Crystal & Symmetry & System & experiment & Method & Calculated Eg [eV] \\
\hline
sinoite (Si2N2O) & - & at 6 GPa & - & PBE0 & 7.73 \\
ScNbBeSi & Amm2, #38 & - & - & DFT-r2SCAN & 0.00 \\
BaIn4P & Cmcm, #63 & - & - & DFT-r2SCAN & 0.00 \\
CdBrCl & R3m & - & - & DFT-HSE06 & 4.20 \\
Mo2TeO8 & P-3m1, #164 & - & - & QSGW & 4.65 \\
RbLiHgCl4 & I-4, #82 & - & - & HSEsol & 4.58 \\
Sn2HfS6 & P-3m1 & - & - & HSE06@PBE & 2.09 \\
CsInSnCl6 & P212121, #19 & - & - & HSEsol & 4.49 \\
wurtzite GaN & - & biaxial ε∥ = +1.5%, (0001) plane & unstrained GaN (2H, P63mc): band gap = 3.39 eV (300 K) & HSE06@PBE & 3.00 \\
K2NaCuF6 & Fm-3m & - & - & DFT-HSE06 & 4.17 \\
ZnSe & Fm-3m, #225 & - & ZnSe (sphalerite, F-43m): band gap = 2.58 eV (at Γ) & HSE03 & 0.00 \\
Li5AsO5 & C2/m & - & - & DD-r²SCANH with spin-orbit coupling & 6.48 \\